Calculations on a monoclinic CaGa4O7 (20-1)/cubic Mg2Ge (111) junction with r²SCAN+rVV10 yield a shortest distance across of 1.97 Å.

Calculations on a hexagonal C (0001)/tetragonal AgGaS2 (110) junction with r²SCAN+rVV10 yield a shortest distance across of 3.45 Å and an interface dipole of -0.21 eV.